When D022 titanium trialuminide (at a pressure of 9 GPa) is calculated with GGA-PBEsol, the minimum optical phonon frequency ω_min at the Γ point (imaginary modes negative) is 225.9 cm⁻¹, the phonon resistivity ρph perpendicular to c at T = 300 K is 7.912 uOhm cm, the phonon resistivity ρph parallel to c at T = 300 K is 8.431 uOhm cm, the EPC constant λ is 0.144 and the electron MFP at 300 K is 18.26 nm. Measurements on TiAl3 (I4/mmm) find a resistivity of 20 μΩ cm (film, approximate value).
We ran PET-OMat-S (machine-learned potential) on ordered Sc0.5In0.5N (space group R3m) and found that its minimum optical phonon frequency ω_min at the Γ point (imaginary modes negative) is 106.4 cm⁻¹.
We ran GGA-PBEsol on ordered Ti0.5Hf0.5C (space group I41/amd) and found that its minimum optical phonon frequency ω_min at the Γ point (imaginary modes negative) is 174.2 cm⁻¹, its phonon resistivity ρph perpendicular to c at T = 300 K is 18.15 uOhm cm, its phonon resistivity ρph parallel to c at T = 300 K is 15.56 uOhm cm, its EPC constant λ is 0.206 and its electron MFP at 300 K is 18.21 nm.
We ran r²SCAN on rock-salt titanium monocarbide (space group Fm-3m) ((110) biaxial strain, ε∥ = +1.6%, ε⊥ = 0) and found that its minimum optical phonon frequency ω_min at the Γ point (imaginary modes negative) is 466.2 cm⁻¹.
We ran GGA-PBEsol on TiSiC2 (space group P3m1) (-1% uniaxial strain along [0001]) and found that its minimum optical phonon frequency ω_min at the Γ point (imaginary modes negative) is 203.9 cm⁻¹, its mean phonon thermal conductivity κph at a temperature of 300 K is 87.09 W/mK, its κL perpendicular to c at 300 K is 100.1 W/mK, its c-axis κ_lat at 300 K is 61.15 W/mK and its average κL at 300 K (isotopically pure) is 92.93 W/mK.
We ran PET-OMat-S (machine-learned potential) on TiCrC2 (space group R-3m) and found that its minimum optical phonon frequency ω_min at the Γ point (imaginary modes negative) is 139.5 cm⁻¹.
We ran GGA-PBEsol on t-zirconium oxide (+2% strain applied along the [001] axis) and found that its minimum optical phonon frequency ω_min at the Γ point (imaginary modes negative) is 97.71 cm⁻¹.
When fluorite-type platinum dialuminide is calculated with PET-OMAD-S (machine-learned potential), the minimum optical phonon frequency ω_min at the Γ point (imaginary modes negative) is 239.3 cm⁻¹.
We ran Stillinger-Weber (force field) on Hg3STe2 (space group I-4m2) and found that its minimum optical phonon frequency ω_min at the Γ point (imaginary modes negative) is 46.04 cm⁻¹.
When B6P (space group R-3m) is calculated with GGA-PBEsol, the minimum optical phonon frequency ω_min at the Γ point (imaginary modes negative) is 323.9 cm⁻¹, the mean phonon thermal conductivity κph at a temperature of 300 K is 195.2 W/mK, the κL perpendicular to c at 300 K is 203.3 W/mK, the c-axis κ_lat at 300 K is 179.1 W/mK and the average κL at 300 K (isotopically pure) is 219.0 W/mK. When it is measured, the thermal conductivity is 0.38 W/(cm K) (polycrystal, 298 K, impure oligocrystalline sample) and the thermal conductivity is 38 W/(m K) (boron carbide type, polycrystal, 300 K).
When rock-salt hafnium mononitride (space group Fm-3m) (+2% strain applied along the [001] axis) is calculated with SevenNet-l3i5 (machine-learned potential), the minimum optical phonon frequency ω_min at the Γ point (imaginary modes negative) is 381.4 cm⁻¹.
We ran LDA on osmium (space group P63/mmc) and found that its minimum optical phonon frequency ω_min at the Γ point (imaginary modes negative) is 170.7 cm⁻¹.